First-principles data

1. PbIBr [Pnma]: r2SCAN+rVV10 root mean square displacement (RMSD) of Br along the crystallographic a axis at 298 K 0.128 Å, rms displacement u_rms of Br along [010] at T = 298 K 0.147 Å, root mean square atomic displacement (Br, ∥ c, 298 K) 0.137 Å
2. triclinic NiCu₄Si₂S₇ [P1, No. 1]: r²SCAN root mean square displacement (RMSD) of Cu along the crystallographic a axis at 298 K 0.115 Å, rms displacement u_rms of Cu along [010] at T = 298 K 0.116 Å, root mean square atomic displacement (Cu, ∥ c, 298 K) 0.115 Å, root mean square displacement (RMSD) of Ni along the crystallographic a axis at 298 K 0.093 Å, rms displacement u_rms of Ni along [010] at T = 298 K 0.101 Å, root mean square atomic displacement (Ni, ∥ c, 298 K) 0.093 Å
3. tetragonal Al₄CON₂ [I4̄2m, No. 121]: r²SCAN root mean square atomic displacement (Al, ∥ c, 298 K) 0.059 Å, root mean square atomic displacement (Al, ⊥ c, 298 K) 0.059 Å, root mean square atomic displacement (C, ∥ c, 298 K) 0.060 Å, root mean square atomic displacement (C, ⊥ c, 298 K) 0.064 Å, root mean square atomic displacement (O, ∥ c, 298 K) 0.065 Å, root mean square atomic displacement (O, ⊥ c, 298 K) 0.063 Å
4. monoclinic ScAgSrSe₃ [P2₁/m, No. 11]: r²SCAN root mean square displacement (RMSD) of Sc along the crystallographic a axis at 298 K 0.099 Å, rms displacement u_rms of Sc along [010] at T = 298 K 0.094 Å, root mean square atomic displacement (Sc, ∥ c, 298 K) 0.100 Å, root mean square displacement (RMSD) of Se along the crystallographic a axis at 298 K 0.106 Å, rms displacement u_rms of Se along [010] at T = 298 K 0.094 Å, root mean square atomic displacement (Se, ∥ c, 298 K) 0.097 Å
5. CaCu2Sn2 [C2/m]: r²SCAN root mean square displacement (RMSD) of Sn along the crystallographic a axis at 298 K 0.103 Å, rms displacement u_rms of Sn along [010] at T = 298 K 0.102 Å, root mean square atomic displacement (Sn, ∥ c, 298 K) 0.084 Å
6. monoclinic In₂Ba₃P₄ [C2/c, No. 15]: r2SCAN+rVV10 root mean square displacement (RMSD) of P along the crystallographic a axis at 298 K 0.101 Å, rms displacement u_rms of P along [010] at T = 298 K 0.093 Å, root mean square atomic displacement (P, ∥ c, 298 K) 0.114 Å
7. trigonal GaNiAgF₆ [P3̄1c, No. 163]: r2SCAN+U root mean square atomic displacement (Ag, ∥ c, 298 K) 0.110 Å, root mean square atomic displacement (Ag, ⊥ c, 298 K) 0.132 Å, root mean square atomic displacement (Ni, ∥ c, 298 K) 0.128 Å, root mean square atomic displacement (Ni, ⊥ c, 298 K) 0.094 Å, root mean square atomic displacement (Ga, ∥ c, 298 K) 0.123 Å, root mean square atomic displacement (Ga, ⊥ c, 298 K) 0.092 Å
8. monoclinic ThTe₃ [P2₁/m, No. 11]: r2SCAN+rVV10 root mean square displacement (RMSD) of Th along the crystallographic a axis at 298 K 0.102 Å, rms displacement u_rms of Th along [010] at T = 298 K 0.086 Å, root mean square atomic displacement (Th, ∥ c, 298 K) 0.110 Å, root mean square displacement (RMSD) of Te along the crystallographic a axis at 298 K 0.112 Å, rms displacement u_rms of Te along [010] at T = 298 K 0.121 Å, root mean square atomic displacement (Te, ∥ c, 298 K) 0.133 Å